{"compound": "trigonal CuYTe2", "space_group": "P3m1", "system": "Zr replacing Y", "method": "r²SCAN+rVV10 with HSE06 band edges", "(0/+) defect level above the top of the valence band [eV]": 0.68, "(0/+) defect level below the bottom of the conduction band [eV]": 0.44}